Computed values

When ordered Hf0.5Ti0.5O2 (Pm) is calculated with DFT (r2SCAN), the volume of the conventional unit cell is 61.74 Å³ and the number of atoms in the cell is 6.
When Ca2SrCuO4 (Cmmm) is calculated with SevenNet-l3i5 (machine-learned potential), the volume of the conventional unit cell (16 atoms) is 235.8 Å³.